Calculated properties

| Crystal | Space group | Method | ΔH$_{f}$ [eV atom⁻¹] |
|---|---|---|---|
| monoclinic LiErMgWN$_{4}$ | Pc, no. 7 | r²SCAN | -1.2 |
| rhombohedral Mg$_{2}$YSbO$_{6}$ | R3, no. 146 | r²SCAN | -2.8 |